Calculations on p-type conduction in olivine-type Mg₂GeS₄ with r²SCAN + spin-orbit coupling yield a thermopower at 900 K for a doping level of 1e+18 cm⁻³ of 776 uV/K, a thermopower at 900 K for a doping level of 1e+19 cm⁻³ of 578 uV/K, a thermopower at 900 K for a doping level of 1e+20 cm⁻³ of 382 uV/K and a thermopower at 900 K for a doping level of 1e+21 cm⁻³ of 195 uV/K.